Computed values

At the r2SCAN with independent particles and G0W0's gap, at long wavelengths level, benitoite-type BaSi$_{4}$O$_{9}$ (gap: G0W0, wavelength: 193, thickness: 500) shows a long-wave refractive index by independent particles of 1.59 and a long-wave birefringence by independent particles of 0.011.

At the r2SCAN+rVV10 with independent particles and G0W0's gap, at long wavelengths level, monoclinic Ga$_{5}$O$_{6}$N (C2/m) (gap: G0W0, wavelength: 589, thickness: 500) shows a long-wave refractive index by independent particles of 1.88 and a long-wave birefringence by independent particles of 0.027.

According to r2SCAN with independent particles and HSE06's gap, at long wavelengths, BaCa2MgSi2O8 (P-3) (gap: HSE06, wavelength: 193, thickness: 500) has a long-wave refractive index by independent particles of 1.74 and a long-wave birefringence by independent particles of 0.029.